With TASK, we obtain for Al₅InSbAs₅ (#156) (under 4 GPa pressure) a median optical excitation energy of 5.655 eV.

With r2SCAN meta-GGA, we obtain for TaLaN₂O (#69) (initial structure: Fmmm) a median optical excitation energy of 4.580 eV.

With r2SCAN meta-GGA, we obtain for BeHg3SeTe3 (Amm2) (at 1 GPa) a median optical excitation energy of 3.248 eV.

Calculations on Hf₂AgCuK₂Se₆ (#38) with DFT (PBEsol) yield a median optical excitation energy of 3.579 eV.

With mBJ, we obtain for zincblende MgSe ((001)-plane biaxial strain: +1.5%) a median optical excitation energy of 7.319 eV.